Computed values

Task: estimate the r2SCAN+rVV10 result for TiTa2Se6 [C2/m, No. 12].
Answer: lightness (L*) 63, a* 11, CIELAB b* 18 and C*ab 21

Task: estimate the DFT-r2SCAN result for Y2Ni3GaSi4 [P-4m2, No. 115].
Answer: lightness (L*) 75, a* -2, CIELAB b* 1 and C*ab 3